Formula	Space group	Theory	Remark	Result
Cu3Au-type TiPt₃	-	MEAM (force field)	-	conventional cell volume (Z = 1) 61.34 Å³
VCr₃S₆	R-3	r²SCAN+rVV10	not the ground state	conventional cell volume (hexagonal axes) 521.9 Å³; number of atoms in the cell 30
Al₂NP	P3m1	PBE	-	conventional cell volume (4 atoms) 61.00 Å³
La₁₉Ni₁₁O₄₀	P1	r²SCAN+U	-	conventional cell volume (Z = 1) 947.8 Å³; volume per atom 13.54 Å³
KMg₄As₃	P4/mmm	optPBE-vdW	-	conventional cell volume 206.7 Å³; number of atoms in the cell 8
In₄Al₂N₄AsP	Cm	SevenNet-0+D3(BJ) (machine-learned potential)	-	conventional cell volume 414.8 Å³; number of formula units Z 2; volume per atom 17.28 Å³
rutile iridium(IV) oxide	-	HISS	-	conventional cell volume (Z = 2) 61.91 Å³
Ge2Sb2S5	Cm	LDA	-	conventional cell volume (Z = 2) 396.8 Å³
LiZn₃	Cmcm	r2SCAN	-	conventional cell volume (16 atoms) 223.5 Å³
RbMg₄P₂As	P4/mmm	PBEsol	-	conventional cell volume (8 atoms) 196.9 Å³
Sc₆Al₂CO	Fm-3m	r2SCAN	-	conventional cell volume 697.6 Å³; number of formula units Z 4
SnGeSi₄	I-4m2	r2SCAN	-	conventional cell volume (12 atoms) 272.1 Å³; volume per atom 22.68 Å³
Sb2SeSI2	Pmn21	PBEsol	-	conventional cell volume (12 atoms) 393.3 Å³; volume per atom 32.77 Å³
magnesium metasilicate post-perovskite	-	r²SCAN0	-	conventional cell volume 158.8 Å³; number of formula units Z 4; volume per atom 7.940 Å³
CrMnSb₂	Pmma	PBE	-	conventional cell volume (Z = 2) 161.8 Å³
CsIr₂As₂	I4/mmm	r2SCAN	-	conventional cell volume 241.0 Å³; number of formula units Z 2; volume per atom 24.10 Å³